Calculated properties

1. PbSO₃ (lead sulfite) [P2₁/m]: GGA-PBEsol cell volume 144.6 Å³, number of formula units Z 2
2. In3GaS2Se4 [P1]: HSE volume of the unit cell 282.2 Å³, number of formula units Z 1